Simulation summary

Calculations on orthorhombic W4V2Hf3 (Immm) with DFT (PBEsol) yield a unit cell volume of 300.7 Å³, a number of atoms in the cell of 18 and a volume per atom of 16.71 Å³.